First-principles data

| compound | symmetry | theory | result |
|---|---|---|---|
| MnOSe | Pnma | HSE | calculated layer band gap 0.57 eV |
| CrPSSe3 | C2/m | HSE | calculated layer band gap 1.62 eV |
| Ca4O3(OH)2 | P-3m1 | HSE | calculated layer band gap 4.31 eV |
| tungsten sulfide (WS2) | P-6m2 | HSE | calculated layer band gap 2.33 eV |
| As2S2Se | P21/c | HSE | calculated layer band gap 2.95 eV |
| Cl2OOs | Immm | r²SCAN+rVV10 | calculated layer band gap 0.73 eV; calculated layer least direct gap 0.74 eV |
| Bi2Se2Te | R-3m | HSE | calculated layer band gap 1.68 eV |
| thallium gold oxide (TlAu3O6) | C2/m | HSE | calculated layer band gap 3.25 eV |